Computed values

1. orthorhombic ScSi(001) grown on rock-salt LiF(100): r2SCAN+rVV10 minimum atom–atom distance between film and substrate 2.16 Å, interface dipole 1.56 eV
2. Pnma ZrPtGe(001) on I4/mmm Ca4Sb2O(001): r2SCAN+rVV10 minimum atom–atom distance between film and substrate 2.75 Å, interface dipole 1.24 eV
3. tetragonal FePt(101) grown on cubic CaTe(100): r2SCAN+rVV10 minimum atom–atom distance between film and substrate 2.71 Å, interface dipole 1.29 eV
4. Pm-3m ZrRu(100) on Pbcn Rh2O3(100): r2SCAN+rVV10 minimum atom–atom distance between film and substrate 2.10 Å, interface dipole -0.26 eV
5. tetragonal Sn(101) grown on rhombohedral MnTiO3(10-14): r2SCAN+rVV10 minimum atom–atom distance between film and substrate 2.13 Å, interface dipole -0.0200 eV
6. tetragonal NbAs(001) grown on SiC(100) [F-43m], coincidence cell 2: r2SCAN+rVV10 minimum atom–atom distance between film and substrate 1.99 Å
7. tetragonal Hf5Te4(110) grown on cubic AlP(110): r2SCAN+rVV10 minimum atom–atom distance between film and substrate 2.58 Å, interface dipole -1.22 eV
8. Cmcm V2B3(111) on P-3m1 SnSe2(0001): r2SCAN+rVV10 minimum atom–atom distance between film and substrate 1.97 Å, interface dipole -0.477 eV